Computed values

At the DFT-r2SCAN level, HfZrSiGeO8 in P2 shows a cell volume of 141.7 Å³, a number of formula units Z of 1 and a volume per atom of 11.81 Å³.
At the Stillinger-Weber (force field) level, Cd3HgS3Te in P3m1, no. 156 shows a cell volume of 215.5 Å³, a number of formula units Z of 1 and a volume per atom of 26.93 Å³.